Calculated properties

compound, space group, method, result
Sc6HfNb5O24, P-1, r²SCAN, G-modulus 63 GPa; modulus of elasticity in tension 170 GPa
Sc2GaS, "P63/mmc, #194", r2SCAN+rVV10, G-modulus 54 GPa; modulus of elasticity in tension 135 GPa
Nd3CuSi3, "Imm2, #44", PBEsol, G-modulus 46 GPa; modulus of elasticity in tension 117 GPa
ZnBeTe2, "Pmc21, #26", r2SCAN+rVV10, G-modulus 32.1 GPa; modulus of elasticity in tension 80.9 GPa; Poisson ratio (ν) 0.26; ρ_calc 5.44 g/cm3; bulk modulus under hydrostatic loading 55.9 GPa; universal anisotropy factor A_U 0.23
In5Ga4, "C2/m, #12", r²SCAN, G-modulus 7.6 GPa; modulus of elasticity in tension 21.7 GPa; Poisson ratio (ν) 0.42; ρ_calc 6.76 g/cm3; bulk modulus under hydrostatic loading 44.9 GPa; universal anisotropy factor A_U 4.0
FeCo2InC, "P4/mmm, #123", r²SCAN, G-modulus 89.4 GPa; modulus of elasticity in tension 232 GPa; Poisson ratio (ν) 0.30; ρ_calc 8.71 g/cm3; bulk modulus under hydrostatic loading 190 GPa; universal anisotropy factor A_U 0.50
LaPt3, "Pm-3m, #221", r²SCAN, G-modulus 49 GPa; modulus of elasticity in tension 134 GPa
Co21Ge2B6, Fm-3m, r²SCAN, G-modulus 88.1 GPa; modulus of elasticity in tension 236 GPa; Poisson ratio (ν) 0.34; ρ_calc 8.59 g/cm3; bulk modulus under hydrostatic loading 239 GPa; universal anisotropy factor A_U 0.41